Computed values

Crystal; Symmetry; Case; Theory; Remark; Result; measured
MgPt2In; P4/mmm; -; r2SCAN meta-GGA; -; calculated fundamental gap including spin–orbit effects 0.00 eV; -
K2LaNpO6; Fm-3m; 237Np Mössbauer spectrum; r2SCAN meta-GGA; -; "Np Mössbauer isomer shift with respect to NpAl₂ -84 mm/s; quadrupolar coupling constant at the Np nucleus 0.00 mm/s"; -
Zr8Pd3Zn; P4/mmm; (100) surface, ending in Zr4Pd2 over Zr4PdZn; r2SCAN meta-GGA; -; WF 3.55 eV; -
Y₄Ir₇Sn₆; Im3̄m; -; r2SCAN meta-GGA; -; "EFG Vzz (Y) 14.4 ×10²¹ V/m²; EFG asymmetry parameter η at the Y site 0.00; EFG Vzz (Sn) 0.78 ×10²¹ V/m²; EFG asymmetry parameter η at the Sn site 0.00"; -
Sr₂Au₃In₆; P6̄2m; -; r2SCAN meta-GGA; -; "width of the photon-energy range with hyperbolic dispersion 0.00 eV; average imaginary part of the interband relative permittivity (800–2500 nm) 48"; -
LaMg₂TaN₄; I4̄2m; -; PBEsol, at the ground state's structure; -; estimated EC − E_5d(Ce³⁺) 0.11 eV; -
cubic strontium titanate; -; -; r2SCAN meta-GGA; -; "density ρ 5.11 g cm⁻³; decomposition energy (negative if stable) -46 meV/atom; crystal binding energy relative to isolated atoms 6.45 eV atom⁻¹"; density = 5.123 g/cm³ (298 K)
La₃PbO₂; Fmmm; -; DFT (PBEsol); -; calculated electronic band gap 0.00 eV; -
Ba2BiCu4O8; Cmmm; -; r2SCAN meta-GGA; -; "elastic modulus c44 17.5 GPa; elastic modulus c55 73.0 GPa; elastic modulus c66 59.1 GPa"; -
K4SnO4; P-1; -; r2SCAN meta-GGA; -; average electron effective mass 0.48 mₑ; -
LiAlTiO₄; Imma; -; r2SCAN meta-GGA; -; cell volume per atom 9.8 Å³ per atom; -
PdRhTe; P2₁/m; -; r2SCAN meta-GGA; -; "Re εr at 633 nm wavelength -0.48; ε2 at 633 nm 20"; -
alpha-manganese telluride; -; -; PBEsol+U; -; "high-frequency dielectric constant ε∞ 12.2; ε_ionic 11.0; RI 3.50; birefringence δ 0.069; reflectivity below the band gap 0.308; electronic polarizability 9.34 Å³ per formula unit"; electronic permittivity = 11.5 (hexagonal, single crystal, 300 K, unpolarised light, Kramers-Kronig of IR reflectance), refractive index = 3.26 (at 589 nm)
Y₂Te₂S; Pbcn; -; r2SCAN+rVV10; -; "density ρ 5.01 g cm⁻³; decomposition energy (negative if stable) 64 meV/atom; crystal binding energy relative to isolated atoms 5.22 eV atom⁻¹"; -
Na₂SrAsH; P4/mmm; -; r2SCAN meta-GGA; -; "E_hull 60 meV/atom; crystal binding energy relative to isolated atoms 2.53 eV atom⁻¹; density ρ 3.28 g cm⁻³"; -
Li₂CoCr₂O₆; C2/m; -; r2SCAN+U; -; "mean Bader atomic volume of lithium 3.0 Å3; mean Bader atomic volume of cobalt 7.1 Å3; mean Bader atomic volume of chromium 7.1 Å3; mean Bader atomic volume of oxygen 12.4 Å3"; -
Sc₂Au₂CuAg; I4/mmm; -; r2SCAN meta-GGA; -; "a-axis length 4.929 Å; c-axis lattice parameter 17.32 Å; density ρ 10.34 g cm⁻³; nearest-neighbor distance averaged over all atoms 2.834 Å"; -
LiN3; C2/m; C on N's site, site 2d at 0 0.5 0.5; r2SCAN with HSE06 band edges; further charges may be stable; "ZPL position for electron capture by a center of charge 0 2.68 eV; reorganisation energy λ for electron capture by a centre of charge 0 1.15 eV; mean phonon energy of the q → q − 1 electron-capture transition with q = 0 57 meV; lower-bound Huang-Rhys factor for capture of an electron by the defect with charge 0 20.4; classical activation energy for non-radiative electron capture by a centre of charge 0 0.51 eV; PL peak position for radiative electron capture by the 0 charge state 1.53 eV"; -
Rb₂TiSeS₂; Cmcm; -; r2SCAN+rVV10; -; "E_hull 0.0 meV/atom; crystal binding energy relative to isolated atoms 4.16 eV atom⁻¹; density ρ 3.48 g cm⁻³"; -
V3WMn2; P4/mmm; -; r2SCAN meta-GGA; -; "ħω_p 3.63 eV; root-mean-square Fermi velocity 4.37 ×10⁵ m/s; resistivity–mean free path product (ρλ) 17.1 ×10⁻¹⁶ Ω m²; plasma frequency along the direction where it is lowest 1.26 eV; largest principal plasma frequency 4.36 eV; product of resistivity and electron mean free path along the most favourable axis 12.1 ×10⁻¹⁶ Ω m²"; -
Hf₂SnS₃Se₃; P3m1; -3% biaxial strain parallel to (0001); r2SCAN+D3(BJ); -; lowest optical phonon frequency at Γ (imaginary shown as negative) 18.65 cm⁻¹; -
stannite Cu₂HgGeS₄; I4̄2m; -; r2SCAN meta-GGA; -; lowest optical phonon frequency at Γ (imaginary shown as negative) 44.47 cm⁻¹; -
amorphous germanium-tellurium-sulfur (40 at.% Ge, 27 at.% Te and 33 at.% S); -; -; r2SCAN+rVV10; a learned potential made the glass; "average Born effective charge of Ge 2.27 e; average Born effective charge of S -1.94 e; average Born effective charge of Te -1.08 e"; -
La₂Al₃Ge; R3̄m; -; r2SCAN meta-GGA; -; formation energy per atom -0.56 eV atom⁻¹; -